DFT results

Compound  Symmetry  Theory  Remark  Energy relative to the composition-weighted average of Zn$_{5}$SeTe$_{4}$ and Hg$_{5}$SeTe$_{4}$ in their I$\bar{4}$ forms [meV/atom]
ZnHg4SeTe4  P1  hybrid DFT (HSE06)  doubtful: it includes the strain energy of another functional's geometry  2.865